BaZrAs (space group P4/nmm) | r2SCAN+rVV10 | shear modulus: 14.6 GPa | Young's modulus: 37.1 GPa | Poisson ratio: 0.27 | density: 5.16 g/cm³ | hydrostatic bulk modulus: 20.8 GPa | universal anisotropy index: 3.8
CuPd2Te6 (space group P-31m) | r2SCAN+rVV10 | shear modulus: 25.5 GPa | Young's modulus: 67.8 GPa | Poisson ratio: 0.33 | density: 8.00 g/cm³ | hydrostatic bulk modulus: 66.2 GPa | universal anisotropy index: 1.1
SrAg5Zn2 (space group Immm) | r2SCAN meta-GGA | shear modulus: 19.1 GPa | Young's modulus: 52.5 GPa | Poisson ratio: 0.37 | density: 7.81 g/cm³ | hydrostatic bulk modulus: 66.2 GPa | universal anisotropy index: 0.86
Sc4In2O9 (space group P-3c1) | r2SCAN+rVV10 | shear modulus: 80 GPa | Young's modulus: 209 GPa
CsGdSe4 (space group P4/nbm) | r2SCAN+rVV10 | shear modulus: 22 GPa | Young's modulus: 55 GPa
ScGeTe3 (space group P-31m) | r2SCAN+rVV10 | shear modulus: 17 GPa | Young's modulus: 42 GPa
Nd3ThN4 (space group Cmmm) | r2SCAN meta-GGA | shear modulus: 99 GPa | Young's modulus: 245 GPa
Pb2NbO2(SeO3)2Cl (space group P21) | r2SCAN meta-GGA | shear modulus: 24.3 GPa | Young's modulus: 59.6 GPa | Poisson ratio: 0.23 | density: 5.86 g/cm³ | hydrostatic bulk modulus: 33.1 GPa | universal anisotropy index: 1.5 [observed: Pb2NbO2(SeO3)2Cl (monoclinic): density 5.992 g/cm³ (calculated from X-ray cell)]
HfTi3Zn2 (space group P4mm) | r2SCAN meta-GGA | shear modulus: 61.5 GPa | Young's modulus: 158 GPa | Poisson ratio: 0.28 | density: 7.40 g/cm³ | hydrostatic bulk modulus: 120 GPa | universal anisotropy index: 2.4
AlB2-type TiB2 (space group P6/mmm) | r2SCAN meta-GGA | shear modulus: 266 GPa | Young's modulus: 596 GPa [observed: shear modulus 230 GPa (300 K), Young's modulus 570 GPa (ceramic, 298 K)]
BaAu3Si (space group P4/nmm) | r2SCAN meta-GGA | shear modulus: 25 GPa | Young's modulus: 67 GPa
Gd4Al4O11 (space group Pm) | r2SCAN meta-GGA | shear modulus: 113 GPa | Young's modulus: 280 GPa | Poisson ratio: 0.24 | density: 7.36 g/cm³ | hydrostatic bulk modulus: 180 GPa | universal anisotropy index: 0.19